Q: What does DFT-r2SCAN give for BaSrAu4Ag2Zn4 (C2/m)?
A: The unit cell volume (24 atoms) is 513.8 Å³.

Q: What does GFN1-xTB (tight binding) give for PbSnGe4Si10 (Amm2)?
A: The unit cell volume (32 atoms) is 771.6 Å³ and the volume per atom is 24.11 Å³.